tetragonal As3 In4 Se1 (space group I-42m, no. 121) / r²SCAN / r2SCAN square-wire resistivity ρ (w = 8 nm, T = 300 K, any SOC correction included): 65.9 uOhm cm / Drude scattering time τ at 300 K: 11.3 fs / phonon contribution to the resistivity at 77 K from Ziman's formula with the r2SCAN functional and any spin-orbit coupling (SOC) correction: 7.07 uOhm cm / unscreened plasma frequency ω_p from the r²SCAN functional: 3.51 eV / temperature coefficient of the phonon-limited resistivity at 300 K (r2SCAN, with any spin-orbit correction): 0.348 % per K / maximum-to-minimum directional resistivity ratio from r2SCAN with any spin-orbit coupling correction: 1.13
tetragonal Nb3 Si2 (space group P4/mbm, no. 127) / r²SCAN / r2SCAN square-wire resistivity ρ (w = 8 nm, T = 300 K, any SOC correction included): 49.3 uOhm cm / electron Drude lifetime τ_D at T = 300 K from r2SCAN, with spin–orbit correction if any: 6.5 fs / phonon contribution to the resistivity at 77 K from Ziman's formula with the r2SCAN functional and any spin-orbit coupling (SOC) correction: 5.76 uOhm cm / plasma frequency (r2SCAN, with any SOC correction): 4.08 eV / temperature coefficient of the phonon-limited resistivity at 300 K (r2SCAN, with any spin-orbit correction): 0.379 % per K / maximum-to-minimum directional resistivity ratio from r2SCAN with any spin-orbit coupling correction: 2.29